Within PBEsol+SOC, CoCN2 (P63/mmc) is found to have a near-Fermi-level density of states (DOS, window half-width ≈ 0.2 eV) of 0.380 states/eV per atom.

Within MACE-MPA-0 (machine-learned potential), TiCu3S4 (P-43m) is found to have a ΔHf of -0.7 eV per atom.

Within HSE06, the imiterite Ag2HgS2 (010) surface (3.9 Å slab) is found to have a calculated smallest direct gap of 2.488 eV.

AlSiSb (P3m1) was studied in r2SCAN, where its cell length a equals 4.186 Å, its c equals 10.40 Å, its volumetric mass density equals 3.720 g/cc, its average nearest-neighbor distance ⟨dNN⟩ equals 2.546 Å, its minimum first-shell coordination distance d_min of Si equals 2.464 Å and its distance from silicon to the furthest atom in its first coordination sphere equals 2.605 Å.